| compound | method | result |
|---|---|---|
| tetragonal TaAs(001)/cubic LaSe(100) interface | r2SCAN+rVV10 | minimum interfacial distance 2.58 Å |
| monoclinic CuAl(10-1)/rhombohedral Al2O3(0001) interface | r2SCAN+rVV10 | minimum interfacial distance 1.91 Å; dipole-induced potential shift at the interface 1.62 eV |
| Pnma Ir3Si4(100) on Imma Zn2SnO4(011) [spinel (111)] | r2SCAN+rVV10 | minimum interfacial distance 1.64 Å; dipole-induced potential shift at the interface -0.53 eV |
| tetragonal MoO2(100)/cubic Ca3BiN(110) interface | r2SCAN+rVV10 | minimum interfacial distance 2.27 Å |
| tetragonal AlGaAs2(001) [zincblende (100)]/rock-salt NdN(100) interface | r2SCAN+rVV10 | minimum interfacial distance 1.95 Å; dipole-induced potential shift at the interface 2.12 eV |
| F-43m NiMnSb(110) on Imma Zn2SnO4(010) [spinel (110)] | r2SCAN+rVV10 | minimum interfacial distance 1.93 Å; dipole-induced potential shift at the interface 0.0874 eV |
| cubic ScPt3(100)/fluorite CaF2(110) interface, fit 4 | r2SCAN+rVV10 | minimum interfacial distance 2.08 Å; dipole-induced potential shift at the interface 2.57 eV |
| hexagonal La(0001)/orthorhombic Sc2S3(001) interface | r2SCAN+rVV10 | minimum interfacial distance 2.74 Å; dipole-induced potential shift at the interface -0.89 eV |